## barium copper oxide Ba2Cu3O5 [Cmmm], for T = 300 K
DFT (r2SCAN) results
third-order force as a percentage of the second-order force for classical thermal displacements: 19
100 × τ_4ph⁻¹/τ_total⁻¹ for heat-carrying modes: 6
tunnelling contribution as a percentage of thermal conductivity: 7

## marcasite-type OsTe2, for T = 600 K
DFT (r2SCAN) results
third-order force as a percentage of the second-order force for classical thermal displacements: 16
100 × τ_4ph⁻¹/τ_total⁻¹ for heat-carrying modes: 10
tunnelling contribution as a percentage of thermal conductivity: 0.00